DFT results

| Crystal | Space group | Theory | Remark | Result |
|---|---|---|---|---|
| V₂ZrSnH₂ | Pmm2, #25 | PET-OMat-S (machine-learned potential) | doubtful | conventional cell volume (Z = 1) 75.02 Å³; volume per atom 12.50 Å³ |
| Pd₄Cu₃Sn₂ | C2/m, #12 | DFT-r2SCAN | - | unit-cell volume (18 atoms) 269.7 Å³; volume per atom 14.98 Å³ |